First-principles data

| compound | space group | case | functional | Sommerfeld coefficient [mJ/(mol K²)] |
|---|---|---|---|---|
| ZrTiSe4 | P2/m | -3% uniaxial strain along [010], other dimensions held | PBEsol+DMFT | 1.644 |
| SnFe₃ | No. 194 | +1% uniaxial strain along [1-100] | PBEsol+DMFT | 146.00 |